DFT results

Within an optimally tuned hybrid (PBE-based), K$_{3}$Ag$_{5}$F$_{16}$ (space group P422) is found to have a tuned fraction of short-range exact exchange of 38.7 % and a quadratic spread of the Wannier function used to tune the functional of 0.89 Å².
cubic spinel ZnIn$_{2}$O$_{4}$ was studied in an optimally tuned hybrid (PBE-based), where its tuned fraction of short-range exact exchange equals 23.2 % and its quadratic spread of the Wannier function used to tune the functional equals 1.41 Å².